{"compound": "Rb3HfBiS2", "space_group": "Imm2", "method": "r2SCAN+rVV10", "M_tot [μB per formula unit]": 0.00}
{"compound": "Tl2PtAs2S6", "space_group": "P-3", "method": "rev-vdW-DF2", "net moment per formula unit [μB]": 0.00}
{"compound": "CsHfF5", "space_group": "C2/m", "method": "DFT (r2SCAN)", "total magnetic moment per formula unit [μB]": 0.00}
{"compound": "SnIrO4", "space_group": "Cmmm", "method": "DFT (r2SCAN)", "total magnetic moment [μB/formula unit]": 0.00}
{"compound": "Gd2OTe2", "space_group": "P21/c", "method": "PBE+U", "net moment [μB/formula unit]": 0.00}
{"compound": "Na16O7", "space_group": "Fm-3m", "method": "DFT (r2SCAN)", "total spin moment [μB/formula unit]": 0.00}
{"compound": "Hf2VAl", "space_group": "P4/mmm", "method": "DFT (r2SCAN)", "total spin moment per formula unit [μB]": 1.8}
{"compound": "PbSn7O16", "space_group": "P2", "method": "r2SCAN+rVV10", "magnetic moment [μB/formula unit]": 0.00}
{"compound": "LaAuBi", "space_group": "P63/mmc", "method": "DFT (PBE)", "magnetic moment [μB per formula unit]": 0.00}
{"compound": "Mn3Mo", "space_group": "Immm", "method": "DFT (LDA)", "remark": "doubtful; another spin order may be lower", "net moment [μB/formula unit]": 4.49}
{"compound": "L12 ScPt3", "space_group": "Pm-3m", "method": "optB88-vdW", "net moment per formula unit [μB]": 0.00}
{"compound": "Lu2Y2FeCo3C4", "space_group": "P-4m2", "method": "DFT (r2SCAN)", "total spin moment [μB per formula unit]": 0.00}